Pa2SeCl8 (space group C2/m)
functional: r2SCAN+rVV10
density of states effective mass for electrons: 20 m_e
Nc at 300 K: 2.2e+21 cm^-3
energy separation to the next conduction band: 0.00 eV
hole effective mass mh*: 14 m_e
hole DOS mass mdh: 7.9 m_e
valence-band effective DOS at 300 K: 5.6e+20 cm^-3

C₁₆H₁₃NO (space group #2)
functional: r2SCAN+rVV10
density of states effective mass for electrons: 4.4 m_e
Nc at 300 K: 2.3e+20 cm^-3
energy separation to the next conduction band: 0.41 eV
hole effective mass mh*: 4.7 m_e
hole DOS mass mdh: 6.8 m_e
valence-band effective DOS at 300 K: 4.5e+20 cm^-3

KAgTeF₆ (space group #143)
functional: r2SCAN meta-GGA
density of states effective mass for electrons: 4.1 m_e
Nc at 300 K: 2.1e+20 cm^-3
energy separation to the next conduction band: 0.75 eV
hole effective mass mh*: 13 m_e
hole DOS mass mdh: 16 m_e
valence-band effective DOS at 300 K: 1.6e+21 cm^-3

RbCuIrBr₆ (space group #5)
functional: r2SCAN+rVV10
density of states effective mass for electrons: 5.6 m_e
Nc at 300 K: 3.3e+20 cm^-3
ΔE to next CB (same spin): 1.85 eV
absolute energy difference between the majority- and minority-spin conduction band edges: 1.87 eV
hole effective mass mh*: 7.3 m_e
hole DOS mass mdh: 6.5 m_e